DFT results

r2SCAN gives TaSi2 on 6H-SiC(000-1) an interface energy of 2.68 J m-2.